Calculated properties

Co2LaB2 (No. 139)
functional: PBE
unit cell volume (Z = 2): 132.6 Å³

CeO (Fm-3m)
functional: SevenNet-l3i5 (machine-learned potential)
unit cell volume: 123.6 Å³
number of formula units Z: 4
volume per atom: 15.45 Å³